Simulation summary

GaPSeS3 (P1) | r2SCAN meta-GGA | calculated energy gap 2.46 eV
Sr-Hg-Pb compound SrHgPb (P6_3mc) | HSE06 hybrid DFT | calculated energy gap 0.00 eV
PuCoGeH2 (Cmcm) | HSE06 hybrid DFT | calculated energy gap 0.00 eV
ordered Mg0.125Zn0.875O (P3m1), biaxial ε∥ = -3%, (0001) plane | DD-r2SCANH | calculated energy gap 3.78 eV
Ni-Ag-Cu compound NiAgCu4 (P-3m1), (10-10) face, thickness t = 4.5 Å | r2SCAN meta-GGA | calculated energy gap 0.00 eV
Sc3BiSbTe (P2/c), (2+2) SL | HSE12 | calculated energy gap 0.00 eV
Hf2ZrTiSe8 (C2/m) | rVV10 (remark: doubtful: the gap is so narrow that the bands may be crossed or inverted) | calculated energy gap 0.05 eV
lithium thallium zirconium fluoride LiTlZrF6 (P-31c) | HSE06 hybrid DFT | calculated energy gap 6.70 eV
Ag3CuTeS (P21) | HSE06+D3 | calculated energy gap 0.95 eV
ordered AlP0.75Sb0.25 (Amm2), +1% [100] uniaxial strain | HSE06 hybrid DFT | calculated energy gap 1.11 eV
wurtzite CdSe (P63mc), on the r2SCAN+rVV10 structure | HSE06 hybrid DFT | calculated energy gap 1.56 eV [lab value: band gap 1.74 eV (hexagonal)]
Ba2Ho(BO3)2Cl (P2_1/m) | HSE06 hybrid DFT (remark: 4f levels left out) | calculated energy gap 5.82 eV
radium cerium oxide RaCeO3 (Imma) | r2SCAN meta-GGA | calculated energy gap 2.46 eV
indium tantalum oxide InTaO4 (Cmmm) | HISS | calculated energy gap 5.09 eV
ordered In0.25Al0.5Ga0.25As0.5Sb0.5 (Pm), biaxial ε∥ = -0.75%, (010) plane | GW (G0W0@r2SCAN) | calculated energy gap 0.90 eV
zircon-type YCrO4 | BLYP | calculated energy gap 0.00 eV
K3(SH)S (P2_1/c) | HSE06 hybrid DFT | calculated energy gap 2.84 eV
lanthanum copper zinc arsenide La3Cu2Zn2As4 (P-3m1) | r2SCAN meta-GGA | calculated energy gap 0.00 eV
ordered AlP0.2As0.2Sb0.6 (Imm2), pressurized to 2 GPa | GW (G0W0@PBEsol) | calculated energy gap 1.50 eV
ordered In0.4Ga0.6As0.8Sb0.2 (Cm), at the lattice parameters of In2Al3As4Sb | r2SCAN meta-GGA | calculated energy gap 0.31 eV
scandium manganese fluoride ScMnF5 (C2/c) | HISS | calculated energy gap 6.63 eV
Hf-Ru-Co-Al compound HfRuCoAl (F-43m), (110) face, thickness t = 8.6 Å | MS-PBEl | calculated energy gap 0.00 eV
lithium manganese chromium oxide Li3Mn3CrO8 (C2/m) | HSE06 hybrid DFT | calculated energy gap 2.03 eV
L12 Ni3Co (Pm-3m), under biaxial strain of +2.4% in the (001) plane, other dimensions fixed | HSE06 hybrid DFT | calculated energy gap 0.00 eV
Nb-Ru-Mo compound NbRuMo4 (Cmmm) | r2SCAN+rVV10+SOC | calculated energy gap 0.00 eV
Ca-Sc compound CaSc3 (P-6m2) | AM05 | calculated energy gap 0.00 eV
sodium gallium telluride NaGaTe2 (I4/mcm) | DD-RSH-CAM with spin-orbit coupling | calculated energy gap 1.10 eV
platinum titanium oxide PtTiO4 (Cmmm) | HSE06 hybrid DFT | calculated energy gap 1.34 eV
Sc2SbS (R3m), (11-20) face, thickness t = 5.6 Å | HSEsol | calculated energy gap 0.00 eV
α-quartz SiO2 (P3_221), biaxial ε∥ = -1%, (0001) plane | DD-PBE0 | calculated energy gap 10.37 eV [lab value: unstrained SiO2 (quartz, P3121): band gap 9.0 eV (approximate)]
Zr-Ir compound Zr5Ir (Cmmm) | r2SCAN meta-GGA | calculated energy gap 0.00 eV
strontium silver lead germanide SrAg2PbGe (Imm2), at the lattice parameters of SrAg2GaGe | r2SCAN meta-GGA | calculated energy gap 0.00 eV